DFT results

TPSS run on cubic AlB₃N₄ in P-43m finished: volume of the conventional unit cell = 56.50 Å³, number of formula units Z = 1
WC run on cubic Rh₃LaB in Pm-3m finished: unit cell volume = 76.55 Å³, number of atoms in the cell = 5, volume per atom = 15.31 Å³
LDA run on monoclinic Al₃B₅As₈ in Pm finished: volume of the conventional unit cell = 258.0 Å³, number of formula units Z = 1
MACE-MPA-0 (machine-learned potential) run on tetragonal TiMgN₂ in I-42d finished: volume of the conventional unit cell = 204.3 Å³, number of atoms in the cell = 16
r²SCAN run on monoclinic Pt₂Ca₃Ba₂ in C2/m finished: volume of the conventional unit cell (Z = 2) = 478.7 Å³
PBEsol run on tetragonal Cu₃Ag in P4/nmm finished: unit cell volume = 101.7 Å³, number of atoms in the cell = 8
r²SCAN run on κ-AlCo₃C finished: cell volume = 50.20 Å³, number of atoms in the cell = 5
r2SCAN+U run on orthorhombic Cu₂Na₂F₇ in Imma finished: unit cell volume = 531.1 Å³, number of atoms in the cell = 44
r2SCAN+rVV10 run on Cs2KRhF6 in Fm-3m finished: cell volume V (Z = 4) = 725.2 Å³
r2SCAN+rVV10 run on LuAlTa2O8 in Cmmm finished: unit cell volume = 274.1 Å³, number of formula units Z = 2, volume per atom = 11.42 Å³
r2SCAN+rVV10 run on monoclinic Cu₂AgAsO₄ in C2/c finished: cell volume = 401.3 Å³, number of formula units Z = 4, volume per atom = 12.54 Å³
HSE06 run on monoclinic Ga₄SbAs₃ in Cm finished: unit cell volume = 390.3 Å³, number of atoms in the cell = 16, volume per atom = 24.39 Å³
r²SCAN run on In in I-43d finished: volume of the unit cell (12 atoms) = 318.4 Å³, volume per atom = 26.53 Å³
r2SCAN+U run on rhombohedral Cr₃InCa₂O₈ in R-3m finished: unit-cell volume (hexagonal axes) = 518.7 Å³, number of atoms in the cell = 42
PBEsol run on rutile NbO₂ finished: unit cell volume = 69.83 Å³, number of formula units Z = 2, volume per atom = 11.64 Å³
r2SCAN+rVV10 run on trigonal Cu₂Mg₂Sr₃As₄ in P-3m1 finished: unit cell volume = 255.6 Å³, number of atoms in the cell = 11, volume per atom = 23.23 Å³